Crystal	Symmetry	Case	Theory	net magnetic moment μ [μB per atom]
VCd3	I4/mmm	constrained to the VAl3 lattice	DFT (r2SCAN)	0.75
Mn3CrS4	Pm	-	r²SCAN+rVV10	0.12